Simulation summary

formula  space group  method  result
In₂GaAlAs₄  P222₁  r²SCAN  volume of the conventional unit cell 407.2 Å³; number of atoms in the cell 16
MgPb₂Sn₂Te₅  R3m  PBEsol  cell volume V (hexagonal axes, 30 atoms) 930.8 Å³